DFT results

When BiHf2O6Rb (space group R3) is calculated with DFT-r2SCAN, the unit-cell volume (hexagonal axes) is 435.6 Å³ and the number of formula units Z is 3. When HfCrB4 (space group Cmmm) is calculated with DFT-r2SCAN, the unit-cell volume is 212.9 Å³ and the number of formula units Z is 4. We ran DFT-PBEsol on CdN4Zr3 (space group I4/mmm) and found that its cell volume V is 193.7 Å³ and its number of atoms in the cell is 16. When Cd2MgS3 (space group I-4m2) is calculated with DFT-PBEsol, the cell volume V (Z = 2) is 288.1 Å³.